First-principles data

According to HSE06 with spin-orbit coupling, orthorhombic Be3Te4Zn (space group Pmn21) has an offset of the lowest direct bandgap above the fundamental bandgap (HSE06 hybrid functional with spin–orbit interaction) of 0.19 eV and a SOC-induced band gap narrowing (HSE06) of 0.31 eV.

According to HSE06 with spin-orbit coupling, rhombohedral GeSnTe2 (space group R3m) has an offset of the lowest direct bandgap above the fundamental bandgap (HSE06 hybrid functional with spin–orbit interaction) of 0.24 eV and a SOC-induced band gap narrowing (HSE06) of 0.17 eV.